First-principles data

r2SCANh gives SrSiP2 (space group I-42d) a net magnetization of 0.0 μB/atom.

DFT (r2SCAN) gives cubic Rb-Cd compound RbCd₂ (space group Fd3̄m) a ρ_calc of 5.35 g/cm3, a cohesive energy per atom of 0.99 eV atom⁻¹ and a Fermi-level density of states of 0.61 per eV per atom.